Computed values

Compound; Space group; Theory; Calculated density [g/cm^3]; Energy above the convex hull of competing phases [meV/atom]; Cohesive energy [eV per atom]
ThCuKTe3; Cmcm; r²SCAN+rVV10; 6.09; -16; 4.30